crystal, symmetry, system, method, remark, net magnetic moment μ [μB per atom]
La6FeNi2, P21/c, -, DFT (r2SCAN), -, 0.0
Fe2Mo3N, "P4132, no. 213", -, DFT (r2SCAN), -, 0.8
NiLaO2, "P4/mmm, no. 123", uniaxial [001] strain of +1.6%, DFT (LDA), -, 0.0
Mn2GeSi4O12, "C2, no. 5", -, r2SCAN+U+rVV10, -, 0.0
Bi2Au6Ca, "P3m1, no. 156", -, DFT (r2SCAN), -, 0.0
IrRh4Cr3, "I4/mmm, no. 139", -, DFT (r2SCAN), -, 0.0
Fe4ReV, "F-43m, no. 216", biaxially strained by +2% in the (001) plane, vdW-DF2, -, 0.9
Ti2BiO5, "P-1, no. 2", -, r2SCAN+U+rVV10, -, 0.0
cubic perovskite URbO3, -, -, r2SCAN+U, -, 0.0
SmNiB4, Cmmm, -, DFT (r2SCAN), 4f moments left out, 0.0
LiNi4O8, C2/m, -, r2SCAN+U, the magnetic order is undecided, 0.1
CrGeO4, I41md, "(100) surface, 9.3 Å film", DFT (r2SCAN), -, 0.3